Simulation summary

Calculations on CuInSn (space group No. 131) with optB86b-vdW yield an atomic volume of 21.7 Å3/atom.